Computed values

crystal; space group; method; volume per atom [Å3/atom]
YOsIrB2; #43; DFT (PBE); 14.8